Calculated properties

Within BLYP, B2 HfRu [No. 221] (uniaxial strain ε = +1.5% along [111]) is found to have a calculated band gap of 0.00 eV.
Within r²SCAN, Pd2PtSb [No. 123] is found to have a plasma frequency of 4.80 eV, a rms Fermi velocity of 4.27 ×10⁵ m/s, a resistivity times mean free path of 10.6 ×10⁻¹⁶ Ω m², a lowest plasma frequency of 3.94 eV, a highest plasma frequency of 5.18 eV and a resistivity times mean free path along best axis of 9.20 ×10⁻¹⁶ Ω m².